[r2SCAN+U+rVV10] vivianite-type Ni3(PO4)2·8H2O: vib. free energy (50 K) = 185 meV/atom, vib. free energy (100 K) = 184 meV/atom, vib. free energy (200 K) = 180 meV/atom, vib. free energy (298 K) = 170 meV/atom, vib. free energy (600 K) = 118 meV/atom, vib. free energy (1000 K) = 7 meV/atom
[HSE06 hybrid DFT] InAgLiF6 in P42nm: calculated energy band gap = 2.64 eV
[r2SCAN+rVV10] Ca2ZnN2(001) on a SiO2(001) [P41212] substrate: closest atomic contact across the interface = 1.72 Å, interface dipole potential = -4.62 eV
[r2SCAN+rVV10] HgZn3Te4 in Pmn21: bulk elastic modulus = 50 GPa
[HSE06 hybrid DFT] Mn4OF6 in P42/nmc: calculated energy band gap = 4.11 eV
[r2SCAN meta-GGA] ScB2N3 in P-6m2: calculated energy band gap = 0.00 eV
[r2SCAN with HSE06 band edges] lanthanum orthoantimonate in P21/c, antimony antisite on the lanthanum site (Sb_La) (remark: further charges may be stable): E_ZPL (electron capture, initial charge +2) = 2.50 eV, E_rel (e⁻ capture at q = +2) = 1.37 eV, average phonon energy ⟨ħω⟩ for electron trapping at a defect of charge +2 = 45 meV, lower bound on the Huang–Rhys factor S for electron capture in charge state +2 = 30.2, classical energy barrier to non-radiative electron capture by the defect in charge state +2 = 0.23 eV, peak emission energy Eem for electron capture at charge +2 (if radiative) = 1.13 eV
[HSE06 hybrid DFT] FeRhSrB2 in I-4m2 (remark: doubtful: a missing or small moment may come from starting with too little spin, or none): lowest q = 0 optical phonon frequency ν_opt (minus sign if imaginary) = 90.70 1/cm